Simulation summary

r²SCAN gives CaTi2O4 (I4122) a volume of the conventional unit cell (28 atoms) of 326.2 Å³.
WC gives LiAu2Sn intermetallic (Fm-3m) a volume of the conventional unit cell of 286.3 Å³, a number of formula units Z of 4 and a volume per atom of 17.89 Å³.
r2SCAN+rVV10 gives LiBeB2 (Cmcm) a volume of the conventional unit cell of 129.3 Å³ and a number of atoms in the cell of 16.
r²SCAN gives AcCuOSe (P4/nmm) a volume of the conventional unit cell of 155.6 Å³, a number of atoms in the cell of 8 and a volume per atom of 19.45 Å³.
vdW-DF3-opt1 gives NbMoRuPt intermetallic (F-43m) a volume of the conventional unit cell of 246.6 Å³ and a number of formula units Z of 4.
r²SCAN predicts that Cu16FeMo7O32 (P1) has a volume of the conventional unit cell of 721.3 Å³ and a number of formula units Z of 1.
LDA gives ferroelectric LiNbO3 a volume of the conventional unit cell (hexagonal axes) of 307.1 Å³ and a number of atoms in the cell of 30.
BEEF-vdW predicts that AgAl6 intermetallic (C2/m) has a volume of the conventional unit cell (Z = 2) of 233.4 Å³.
r²SCAN predicts that KNb4Si8N16 (P-6m2) has a volume of the conventional unit cell (29 atoms) of 364.8 Å³.
LAK predicts that CaMgSi (Pnma) has a volume of the conventional unit cell (12 atoms) of 312.8 Å³.
HSEsol gives orthorhombic DyFeO3 a volume of the conventional unit cell of 218.0 Å³ and a number of formula units Z of 4.
r²SCAN predicts that zinc tungsten oxide (ZnWO4) (I4_1/a) has a volume of the conventional unit cell of 268.0 Å³ and a number of atoms in the cell of 24.
LAK predicts that ordered Mg0.75Hg0.25S0.25Se0.75 (Amm2) has a volume of the conventional unit cell (16 atoms) of 427.2 Å³.
LDA predicts that rubidium sodium scandium fluoride (Rb2NaScF6) (Fm-3m) has a volume of the conventional unit cell (40 atoms) of 584.8 Å³.
r²SCAN predicts that NaCaSbF6 (P3) has a volume of the conventional unit cell (9 atoms) of 115.6 Å³.
r²SCAN gives WVCSi (Pmm2) a volume of the conventional unit cell (4 atoms) of 49.86 Å³.
Stillinger-Weber (force field) predicts that cadmium mercury zinc selenide (CdHg3ZnSe5) (Imm2) has a volume of the conventional unit cell of 537.7 Å³ and a number of formula units Z of 2.
MACE-MPA-0+D3(BJ) (machine-learned potential) gives α-SrSi2 a volume of the conventional unit cell (Z = 4) of 269.3 Å³ and a volume per atom of 22.44 Å³.
r²SCAN predicts that BaYO(BO3) (Ama2) has a volume of the conventional unit cell (84 atoms) of 1221 Å³.
r²SCAN predicts that cesium selenide (CsSe) (Immm) has a volume of the conventional unit cell (8 atoms) of 391.0 Å³ and a volume per atom of 48.88 Å³.
PET-OMat-S (machine-learned potential) predicts that SiO2 (Fd-3m) has a volume of the conventional unit cell (Z = 8) of 414.9 Å³.
r²SCAN predicts that ScCu5 (F-43m) has a volume of the conventional unit cell (24 atoms) of 316.5 Å³.
SOGGA11 gives TaNb6In intermetallic (Pm-3) a volume of the conventional unit cell of 149.1 Å³, a number of atoms in the cell of 8 and a volume per atom of 18.64 Å³.
r²SCAN predicts that Na5InS4 (P21/m) has a volume of the conventional unit cell (Z = 2) of 464.0 Å³.
optPBE-vdW gives Ir4Al (I4/m) a volume of the conventional unit cell (10 atoms) of 145.9 Å³.
HSE06 predicts that strontium yttrium selenide (SrY2Se4) (P2/m) has a volume of the conventional unit cell of 212.1 Å³ and a number of atoms in the cell of 7.
r²SCAN gives strontium platinum germanide (SrPtGe) (P2_13) a volume of the conventional unit cell (Z = 4) of 291.0 Å³.
r²SCAN gives NbNi2Pt8 intermetallic (C2/m) a volume of the conventional unit cell (22 atoms) of 324.7 Å³.
LDA predicts that ordered Hg0.2Zn0.8Se0.8Te0.2 (Imm2) has a volume of the conventional unit cell of 481.4 Å³ and a number of atoms in the cell of 20.
EAM (force field) predicts that Ni2CoAl4 (R-3m) has a volume of the conventional unit cell (hexagonal axes) of 350.2 Å³ and a number of formula units Z of 3.
BLYP predicts that manganese boride (MnB2) (P6/mmm) (remark: not the ground state) has a volume of the conventional unit cell (3 atoms) of 23.52 Å³.
PET-OMAD-S (machine-learned potential) predicts that D023 ZrAl3 (I4/mmm) has a volume of the conventional unit cell (Z = 4) of 272.7 Å³.